{"compound": "AlY3O", "space_group": "Pm-3m", "method": "r²SCAN", "net moment [μB per atom]": 0.00}
{"compound": "CsPu2Br6", "space_group": "C2/m", "method": "r²SCAN+rVV10", "net moment [μB per atom]": 1.22}
{"compound": "rutile vanadium dioxide(001) surface", "system": "7.0 Å thick film", "method": "LDA", "net moment [μB per atom]": 0.19}
{"compound": "GaIn2Y6", "space_group": "P-62m", "method": "r²SCAN", "net moment [μB per atom]": 0.47}
{"compound": "CsVCl3", "space_group": "P63/mmc", "method": "AM05+U+SOC", "remark": "doubtful", "net moment [μB per atom]": 0.60}
{"compound": "Ru4CuBa10O20", "space_group": "I4/m", "method": "r²SCAN+U", "net moment [μB per atom]": 0.00}
{"compound": "Cu2CdGeTeS3", "space_group": "Cm", "method": "r²SCAN+rVV10", "net moment [μB per atom]": 0.00}
{"compound": "HfCuF2", "space_group": "P4/mmm", "method": "r²SCAN", "net moment [μB per atom]": 0.00}
{"compound": "Cr3Rh7", "space_group": "C2/m", "method": "r²SCAN", "net moment [μB per atom]": 0.00}
{"compound": "SnTe5", "space_group": "P-3m1", "method": "r²SCAN+rVV10", "net moment [μB per atom]": 0.00}
{"compound": "Ni9La2Ba", "space_group": "R-3m", "method": "r²SCAN", "net moment [μB per atom]": 0.13}
{"compound": "GdCeS3", "space_group": "Pnma", "method": "r²SCAN", "net moment [μB per atom]": 0.20}
{"compound": "TaBiK2O6", "space_group": "Fm-3m", "method": "HSE", "net moment [μB per atom]": 0.00}
{"compound": "Ni3OF5", "space_group": "Amm2", "method": "r²SCAN+U", "net moment [μB per atom]": 0.00}
{"compound": "selenium dioxide", "space_group": "P6_3/m", "method": "r²SCAN+rVV10", "net moment [μB per atom]": 0.00}
{"compound": "Co5Na2O10", "space_group": "P1", "method": "r²SCAN+U+rVV10", "net moment [μB per atom]": 0.00}
{"compound": "Rb3NaV2Br9", "space_group": "C2/m", "method": "r²SCAN+U+rVV10", "net moment [μB per atom]": 0.00}
{"compound": "MnAg2Cl4", "space_group": "I-42m", "method": "r²SCAN+U+rVV10", "net moment [μB per atom]": 0.00}
{"compound": "VK2SbSe2S3", "space_group": "P2_1", "method": "r²SCAN+rVV10", "net moment [μB per atom]": 0.00}
{"compound": "Ni2CdSm4CaO12", "space_group": "P-1", "method": "r²SCAN", "remark": "4f moments left out", "net moment [μB per atom]": 0.00}
{"compound": "W2Gd2O9", "space_group": "P2_1/c", "method": "r²SCAN", "net moment [μB per atom]": 0.00}
{"compound": "neptunium trihydride", "space_group": "P-3m1", "system": "(0001) biaxial strain, ε = +2.4%", "method": "HSE", "net moment [μB per atom]": 0.00}
{"compound": "Ni12Ce2P7", "space_group": "P-6", "method": "r²SCAN", "net moment [μB per atom]": 0.07}
{"compound": "Si2Sb3", "space_group": "P-1", "method": "r²SCAN+rVV10", "net moment [μB per atom]": 0.00}